Formula & Method & Volume of the conventional unit cell (4 atoms) [Å³] & Volume per atom [Å³] \\
\hline
L12 Pd3Fe & GGA-PBE & 58.78 & 14.69 \\